DFT results

We ran r2SCAN+rVV10 on HfB₁₂(110) on top of tetragonal MoO₂(100) and found that its interfacial work of separation is 2.76 J m-2, its minimum interfacial distance is 1.28 Å and its work function of HfB₁₂ minus that of MoO₂ is -1.28 eV.

We ran r2SCAN+rVV10 on P-31m BaSb2O6(11-20) on F-43m LiAlSi(100) and found that its interfacial work of separation is 2.72 J m-2, its minimum interfacial distance is 1.61 Å and its potential step due to the interface dipole is 0.48 eV.

We ran r2SCAN+rVV10 on Fm-3m NaI(100) on P21/c Ag2SiS3(001) and found that its interfacial work of separation is 0.456 J m-2, its minimum interfacial distance is 2.80 Å and its potential step due to the interface dipole is -0.772 eV.

When rhombohedral InSe(0001) on top of AlInP₂(100) [zincblende (110)] is calculated with r2SCAN+rVV10, the interfacial work of separation is 0.21 J m-2, the minimum interfacial distance is 3.32 Å and the potential step due to the interface dipole is -0.07 eV.

We ran r2SCAN+rVV10 on NaCl(100) on top of PrOI(001) and found that its interfacial work of separation is 0.243 J m-2, its minimum interfacial distance is 3.21 Å and its potential step due to the interface dipole is 0.0568 eV.

When Zr(101̄0) on top of InNbO₄(010) is calculated with r2SCAN+rVV10 (remark: this method failed a lab check: work of separation), the interfacial work of separation is 3.26 J m-2.

We ran r2SCAN+rVV10 on orthorhombic BiVO₄(010) on top of BeS(110) and found that its interfacial work of separation is 0.85 J m-2, its minimum interfacial distance is 1.61 Å and its potential step due to the interface dipole is -0.66 eV.

We ran r2SCAN+rVV10 on Al(111) on top of GaSb(111)B, coincidence cell 4 (remark: this method failed a lab check: work of separation) and found that its interfacial work of separation is 0.986 J m-2.